r2SCAN predicts that potassium scandium technetium oxide (K3Sc3TcO8) (space group R-3m, No. 166) has an effective mass of electrons of 4.30 m_0.

r2SCAN gives MgPd6Pt intermetallic (space group P4/mmm, No. 123) a maximum ρλ over the transport axes of 8.94 ×10⁻¹⁶ Ω m² and a spin polarization of the current of 8 %.

r2SCAN predicts that strontium chromium nitride (Sr2CrN3) (space group P-1, No. 2) (temp. 600 K) has a size of cubic forces relative to harmonic forces in per cent for classical thermal motion of 20, a four-phonon share of heat-carrying phonon scattering in per cent of 14 and a percentage contribution of tunneling to thermal conductivity of 15.

HSE06 + SOC predicts that the interface of InAs0.625P0.375 with In0.875Al0.125As (substrate: AlP0.3125Sb0.6875(110)) has a conduction-band offset (In0.875Al0.125As minus InAs0.625P0.375) of 0.009 eV, a valence-band offset (InAs0.625P0.375 minus In0.875Al0.125As) of -0.109 eV, a theoretical band gap of InAs0.625P0.375 of 0.712 eV and a theoretical band gap of In0.875Al0.125As of 0.612 eV.